Simulation summary

At the GGA-PBE level, LiTlI4 in C2 shows a cell volume (Z = 6) of 2425 Å³.
According to PET-OMat-S (machine-learned potential), Nb<sub>3</sub>Mn<sub>8</sub>Zn in P3m1 has a volume of the conventional unit cell (12 atoms) of 154.7 Å³.
According to PET-OMat-S (machine-learned potential), IrCo<sub>4</sub>Ni<sub>3</sub> in P3m1 has a conventional cell volume of 92.31 Å³ and a number of formula units Z of 1.
At the BEEF-vdW level, BaNiPb3 in I4mm shows a unit cell volume (Z = 2) of 299.1 Å³.
According to MACE-MPA-0 (machine-learned potential), CdIn<sub>2</sub>Se<sub>4</sub> (cadmium indium selenide) in Fmm2 has a unit cell volume (28 atoms) of 856.2 Å³.
According to r²SCAN+U, Li4Mn2(CO3)3(O2)3 in R3c has a unit cell volume (hexagonal axes) of 1608 Å³ and a number of atoms in the cell of 144.
At the PBE+D3(BJ) level, LiCuF<sub>2</sub> in P4/mmm shows a cell volume V of 42.12 Å³ and a number of atoms in the cell of 4.
According to r²SCANh, CsBaBiO<sub>4</sub> in I4mm has a unit cell volume of 257.3 Å³, a number of formula units Z of 2 and a volume per atom of 18.38 Å³.
According to MACE-MPA-0 (a learned potential that was trained on PBE), at its own relaxed structure and not DFT's, PbCl2-type ThS2 in Pnma has a cell volume V (12 atoms) of 268.7 Å³.
According to LAK, Sc2AlInO6 in R3 has a unit cell volume (hexagonal axes, 30 atoms) of 341.3 Å³.
At the DFT-LDA level, ScAuAg in I4mm shows a unit cell volume (Z = 2) of 104.2 Å³.
According to r²SCAN+U, K2CaCoF6 in P4/mmm has a volume of the unit cell of 152.5 Å³ and a number of formula units Z of 1.